{"compound": "tetragonal CsNi5SnSe2", "space_group": "P4/mmm, no. 123", "method": "PBE", "mass density [g/cm3]": 7.11, "decomposition energy ΔEd (compound minus competing phases) [meV/atom]": -5, "E_coh per atom [eV/atom]": 4.07, "DOS at the Fermi level [per eV per atom]": 0.67}